With HSE06, we obtain for ZnCd3STe3 [P3m1] a unit-cell volume (8 atoms) of 250.7 Å³. With PET-OMat-S (machine-learned potential), we obtain for Ba₂Cu₂CoO₂SeS [Cmmm] (remark: doubtful: it relaxed to a cell whose proportions differ from the given one's by over 8%) a unit-cell volume of 660.0 Å³, a number of formula units Z of 4 and a volume per atom of 18.33 Å³.